When HfSc3B8 (P6/mmm, hexagonal) is calculated with GGA-PBEsol, the ρ is 5.642 g/cc, the mean nearest-neighbour distance is 2.038 angstrom, the a-axis length is 6.259 angstrom, the c-axis lattice parameter is 3.469 angstrom, the average distance from Hf to its 12 nearest neighbors is 2.502 angstrom and the average distance from Sc to its 12 nearest neighbors is 2.505 angstrom.
When CsSrI3 (Cmcm, orthorhombic) is calculated with r2SCAN+rVV10, the ρ is 4.29 g/cc, the formation energy ΔEcp relative to the most competing phases is 0 meV per atom and the energy of cohesion is 3.33 eV/atom. In experiments on CsSrI3 (Cmcm), the density is 4.25 g/cm³ (single crystal, Eu-doped).
We ran r2SCAN+U on Rb3FeO4 (I-42m, tetragonal) and found that its ρ is 3.69 g/cc.
When rock-salt CaO (Fm-3m) (+1.2% biaxial strain in the (001) plane) is calculated with GGA-PBE, the calculated direct band gap is 4.067 eV. In the lab, unstrained CaO (NaCl structure, Fm-3m) shows a smallest direct gap of 6.88 eV (2 K, at X).